First-principles data

ordered Cs0.5Li0.5Cl in P4/nmm, tetragonal / r2SCAN0 (remark: the crystal is unstable) / width of the voltage window against Li: 4.11 V